1. Sn3GeO8 (Immm): r2SCAN, quasi-harmonic to first order mean linear thermal expansion coefficient at 300 K from r2SCAN 4.5 ×10⁻⁶ K⁻¹, r2SCAN average linear TEC in the range 300–1000 K 5.9 ×10⁻⁶ K⁻¹, thermodynamic Gruneisen parameter γ_th at T = 300 K from the r2SCAN meta-GGA 1.03, r2SCAN thermal pressure coefficient at 300 K 2.71 MPa/K
2. Lu2IrGe2 (lutetium iridium germanide) (C2/m): r2SCAN, quasi-harmonic to first order mean linear thermal expansion coefficient at 300 K from r2SCAN 9.7 ×10⁻⁶ K⁻¹, r2SCAN average linear TEC in the range 300–1000 K 10.0 ×10⁻⁶ K⁻¹, thermodynamic Gruneisen parameter γ_th at T = 300 K from the r2SCAN meta-GGA 1.57, r2SCAN thermal pressure coefficient at 300 K 3.24 MPa/K
3. CaAs2O6 (P-31m): r2SCAN, quasi-harmonic to first order mean linear thermal expansion coefficient at 300 K from r2SCAN 6.33 ×10⁻⁶ K⁻¹, r2SCAN average linear TEC in the range 300–1000 K 7.9 ×10⁻⁶ K⁻¹, thermodynamic Gruneisen parameter γ_th at T = 300 K from the r2SCAN meta-GGA 0.90, r2SCAN thermal pressure coefficient at 300 K 2.23 MPa/K, axial thermal expansivity along a at T = 300 K from r²SCAN 5.4 ×10⁻⁶ K⁻¹, axial thermal expansivity along b at T = 300 K from r²SCAN 5.4 ×10⁻⁶ K⁻¹
4. SrNb2O4 (strontium niobium oxide) (Pbcm): r2SCAN, quasi-harmonic to first order mean linear thermal expansion coefficient at 300 K from r2SCAN 6.2 ×10⁻⁶ K⁻¹, r2SCAN average linear TEC in the range 300–1000 K 7.3 ×10⁻⁶ K⁻¹, thermodynamic Gruneisen parameter γ_th at T = 300 K from the r2SCAN meta-GGA 1.22, r2SCAN thermal pressure coefficient at 300 K 2.87 MPa/K